Computed values

HSE06 run on C17H13NO3 (P-1, no. 2) finished: computed bandgap = 2.48 eV
r2SCAN run on AlB2-type yttrium diboride finished: per cent change in a-axis length for a unit-cell volume change of 1 per cent = 0.34, linear strain along c (%) per 1% increase in volume = 0.32
MACE-MPA-0 (machine-learned potential) run on Hf3Mn2In (Cmmm, no. 65) finished: volume = 17.9 A^3/atom
r2SCAN run on Ti3RuSe6 (R-3) finished: elastic shear modulus = 52.8 GPa, elastic modulus (E) = 126 GPa, Poisson's coefficient ν = 0.19, calculated density = 6.07 g/cm³, B = 67.5 GPa
PBE+U run on Magnéli phase tetravanadium heptoxide finished: net magnetic moment μ = 0.55 μ_B/atom
r2SCAN run on Sr2Pt2Ge (C2/c, no. 15) finished: density of states at the Fermi level with spin-orbit coupling = 0.43 per eV per atom
AM05 run on ZrRuAs (P-62m, no. 189) finished: average DOS within approximately ±0.2 eV of the Fermi level = 0.642 states/eV per atom
r2SCAN shifted to the HSE06 gap + SOC run on CsNa2BiBr6 (R3, no. 146) finished: optical absorption edge at 1 μm⁻¹ (direct transitions only) = 3.26 eV, computed offset of the absorption onset above the band gap = 0.03 eV, optical absorption edge at 10 μm⁻¹ (direct transitions only) = 3.30 eV, direct contribution to the absorption coefficient at 589 nm = 0.00 per μm, photovoltaic efficiency limit of a 0.5 μm film from direct optical transitions = 2.5 %